First-principles data

Mg$_{2}$CrN$_{3}$ (#36) was studied in r2SCAN, where its magnetic moment per formula unit equals 1.00 μB.

WN$_{2}$ (#181) was studied in r2SCAN, where its magnetic moment per formula unit equals 0.00 μB.